Computed values

Q: What does DFT (r2SCAN) give for Al1 In1 O3 in P6$_3$/mmc?
A: The single-crystal elastic constant C11 is 317 GPa, the single-crystal elastic constant C12 is 158 GPa, the single-crystal elastic constant C13 is 146 GPa, the single-crystal elastic constant C33 is 335 GPa and the single-crystal elastic constant C44 is 126 GPa.

Task: estimate the SevenNet-l3i5 (machine-learned potential) result for V3 Zn1 in Cmmm (remark: without LO-TO splitting).
Answer: highest-frequency Γ mode without LO–TO splitting 295 cm⁻¹

Q: What does DFT (r2SCAN) give for In1 Nb3 Ta1 in C2/m?
A: The 450 nm reflectance is 53 %, the 550 nm reflectance is 58 %, the 633 nm reflectance is 59 % and the 650 nm reflectance is 60 %.

Task: estimate the r²SCAN+rVV10 result for C$_{24}$H$_{34}$Cl$_4$N$_2$O$_4$Ti in P$\bar{1}$.
Answer: average Bader volume per N atom 12.6 Å3, average Bader volume per H atom 6.3 Å3, average Bader volume per Ti atom 7.8 Å3, average Bader volume per C atom 9.3 Å3, average Bader volume per O atom 13.2 Å3 and average Bader volume per Cl atom 31.2 Å3

Q: What does DFT (r2SCAN) give for Au2 Ni1 Zn5 in I4/mmm?
A: The color coordinate L* is 79, the CIELAB a* is 1, the b* coordinate in CIELAB colour space is -3 and the CIELAB chroma is 3.

Task: estimate the a dielectric-dependent hybrid + SOC result for KTaO3/LaAl0.5Ga0.5O3 on LaGaO3(001).
Answer: VBO (KTaO$_3$ − LaAl$_{0.5}$Ga$_{0.5}$O$_3$) -0.238 eV, calculated band gap E$_g$ of KTaO$_3$ 3.861 eV and calculated band gap E$_g$ of LaAl$_{0.5}$Ga$_{0.5}$O$_3$ 5.663 eV

Task: estimate the HISS result for a (11-20) film of LaTaSi3 (about 9 Å thick (on the ordered crystal's own axes), with Sn for the outermost Si).
Answer: density of states within about 0.2 eV of the Fermi energy 0.419 states/eV per atom

Task: estimate the r²SCAN+U result for Sm2Mo2O7 in I41/a.
Answer: highest phonon frequency ω$_{max}$ 726 cm⁻¹, average phonon frequency 333 cm⁻¹, Debye temperature from the first moment of the phonon density of states 639 K, widest gap in the phonon density of states 58 cm⁻¹, zero-point energy (ZPE) 61.9 meV atom⁻¹ and specific heat c$_v$ at 298 K 0.357 kJ/(kg K)

Task: estimate the DFT (PBEsol) result for Cu4 Ge1 S3 Se3 Ti1 in Cm (m/n superlattice, m = 2, n = 2).
Answer: formation enthalpy -0.46 eV atom⁻¹

Task: estimate the PET-OMat-S+D3(BJ) (machine-learned potential) result for Hg1 S1 Se2 Zn2 in Imm2.
Answer: volume per atom 23.6 Å^3/atom

Q: What does DFT (r2SCAN) give for Au1 La2 Rh1 in P2$_1$/m?
A: The ρ is 9.20 g/cm3, the energy above the lowest-energy combination of other phases is 3 meV atom⁻¹, the crystal binding energy relative to isolated atoms is 5.02 eV atom⁻¹ and the DOS at E$_F$ is 0.67 per eV per atom.

Q: What does DFT (r2SCAN) give for Fe3 Mn1 Ti2 in R$\bar{3}$m?
A: The ρ is 6.55 g/cm3, the crystal binding energy relative to isolated atoms is 4.63 eV atom⁻¹ and the DOS at E$_F$ is 0.41 per eV per atom.

Q: What does DFT (r2SCAN) give for Au2Ga in P21/m?
A: The DOS(E$_F$) (with SOC) is 0.31 per eV per atom.

Task: estimate the DFT (PBEsol) result for Ag2 Cu4 Pt1 in Imm2 ([100] axis strained by +3.6%, remaining dimensions unchanged).
Answer: calculated E$_g$ 0.00 eV

Task: estimate the DFT (r2SCAN) result for Ag3 Ge2 Si1 Y3 in P$\bar{6}$2m.
Answer: 450 nm reflectance 48 %, 550 nm reflectance 47 %, 633 nm reflectance 47 % and 650 nm reflectance 47 %

Q: What does r²SCAN with HSE06 band edges give for the H interstitial ($\mathrm{H_{i}}$) in Hf7 O16 Zr1 in P$\bar{1}$ (in the growth regime where the defect forms most readily)?
A: The formation energy (charge +1, Fermi level at VBM) is -1.73 eV and the formation energy (charge -1, Fermi level at VBM) is 5.93 eV.

Q: What does DFT (PBEsol) give for the (311) surface of PtCu3 in Pm-3m (6.6 Å film)?
A: The WF is 4.94 eV.

Task: estimate the DFT (r2SCAN) result for ZrNiIn5 in P4/mmm.
Answer: Im ε$_{inter}$ at ħω = 0.5 eV 55, Im ε$_{inter}$ at ħω = 0.75 eV 44, Im ε$_{inter}$ at ħω = 1 eV 27, Im ε$_{inter}$ at ħω = 1.25 eV 26, Im ε$_{inter}$ at ħω = 1.5 eV 31 and Im ε$_{inter}$ at ħω = 2 eV 24

Task: estimate the r²SCAN+rVV10, from the Fermi surface result for Fe1 Nb8 in Fmmm.
Answer: ⟨ħω_p⟩ 4.03 eV

Task: estimate the r²SCAN+rVV10 result for C$_{14}$H$_{20}$Cl$_2$N$_2$Na$_2$O$_7$S$_2$ in C2.
Answer: geometric thickness of one layer (without vdW radii) 15.21 angstrom, layer-to-layer distance in the crystal 14.13 angstrom and shortest interatomic distance between layers 2.08 angstrom

Task: estimate the DFT-LDA result for half-Heusler ZrPtPb.
Answer: reciprocal of the direction-averaged inverse hole effective mass 0.358 m_e, polycrystalline shear modulus in the Voigt-Reuss-Hill approximation 60.46 GPa, Young's modulus (Voigt–Reuss–Hill average) 159.3 GPa, c$_{11}$ 215.7 GPa and c$_{12}$ 109.9 GPa

Q: What does r²SCAN+U give for Ba7 Cu4 La16 O40 Pt4 Sr1 in C2/m?
A: The bulk modulus B is 124 GPa.

Task: estimate the r²SCAN+rVV10 with HSE06 band edges result for a native Bi interstitial ($\mathrm{Bi_{i}}$) in TlBiTe$_2$ (thallium bismuth ditelluride) in R$\bar{3}$m (remark: further charges may be stable).
Answer: number of unpaired electrons in the +3 charge state 0.00, number of unpaired electrons in the +2 charge state 1, number of unpaired electrons in the +1 charge state 0.00 and number of unpaired electrons in the -1 charge state 0.00

Task: estimate the mBEEF result for Mg4BiSbAs2O12 in Amm2.
Answer: formation enthalpy -2.15 eV atom⁻¹

Task: estimate the DFT (PBEsol) result for As1 Ir1 La1 P1 Ru1 in C222$_1$.
Answer: density of states within about 0.4 eV of the Fermi energy 0.528 states/eV per atom

Q: What does DFT (r2SCAN) give for Au1 Cu6 Ni1 in P4/mmm?
A: The color coordinate L* is 85, the CIELAB a* is 0.00, the b* coordinate in CIELAB colour space is 6 and the CIELAB chroma is 6.

Task: estimate the DFT (r2SCAN) result for Ga3 La1 Zn3 in P2$_1$/m.
Answer: unscreened Drude ħω_p 3.93 eV, smallest principal value of unscreened ħω_p 3.15 eV, lowest plasmon frequency 12.97 eV, Q$_{LSP}$ (−ε′/ε″) at 633 nm 0.12, solar absorptance α$_s$ (opaque) 35 % and T$_{lum}$ (film thickness 10 nm) 14 %

Task: estimate the PBE0 result for Zn incorporated on the Sn sublattice neighboring the H interstitial ($\mathrm{Zn_{Sn}}$–$\mathrm{H_{i}}$) in rutile tin(IV) oxide in P4$_2$/mnm.
Answer: acceptor level (0/-1) above E$_v$ 1.38 eV

Q: What does hybrid DFT (HSE06) give for In1 S3 Sc1 in Cmc2$_1$?
A: The calculated E$_g$ is 2.79 eV.

Q: What does DFT (r2SCAN) give for Ag1 Ga1 La2 Ru1 in P2$_1$/m?
A: The electric field gradient (EFG) V$_{zz}$ at gallium nuclei is -10.5 ×10²¹ V/m², the asymmetry parameter of the electric field gradient at Ga is 0.40, the size of the Ga NMR quadrupolar coupling C$_Q$ is 43.3 MHz and the highest Ga NQR frequency is 22.2 MHz.

Q: What does DFT (r2SCAN) give for a P1 Ti3(100) slab in P4$_2$/n (Ti termination above P and Ti)?
A: The scalar surface stress ½ Tr f (positive if tensile) is 1.3 N/m.

Task: estimate the DFT (r2SCAN) result for Hf1 In1 Sc6 in P4/mmm.
Answer: absorption cross section per unit volume of a small sphere in water from 400 to 700 nm 21 μm²/μm³ and absorption cross section per unit volume of a small sphere in water from 700 to 1350 nm 5.3 μm²/μm³